Task: estimate the r2SCAN+rVV10 result for SbTe2 (P-3m1).
Answer: volume of the unit cell 95.13 Å³, number of formula units Z 1 and volume per atom 31.71 Å³

Q: What does r²SCAN give for Mo7Ta (P4/mmm, No. 123)?
A: The unit cell volume (8 atoms) is 127.1 Å³ and the volume per atom is 15.88 Å³.

Task: estimate the PBEsol result for Al5Ni (P-3m1, No. 164).
Answer: unit cell volume 88.96 Å³, number of formula units Z 1 and volume per atom 14.83 Å³

Q: What does r²SCAN give for FeMnZr (Imma, No. 74)?
A: The unit cell volume is 184.0 Å³ and the number of atoms in the cell is 12.